[MACE-MPA-0 (machine-learned potential)] tetragonal Zr2PdZn2 (P4/mbm, no. 127) (remark: doubtful: it relaxed to a cell whose proportions differ from the given one's by over 8%): formation energy = -0.36 eV atom⁻¹
[HSE06 + spin-orbit coupling] SiAs2Te4 (R-3m), holes: thermopower at 600 K for a doping level of 1e+20 cm⁻³ = 159 uV/K, thermopower at 600 K for a doping level of 1e+21 cm⁻³ = 65 uV/K
[r2SCAN+U] Na2Cu2Si4O11 (P-1): energy above the convex hull = 14 meV/atom, theoretical density = 2.92 g/cm^3
[r2SCAN] monoclinic Li5TaO5 (C2/c, no. 15), 300 K: phonon frequency at which cumulative κ_lat reaches 50% of the total = 60 cm^-1, phonon frequency at which cumulative κ_lat reaches 90% of the total = 198 cm^-1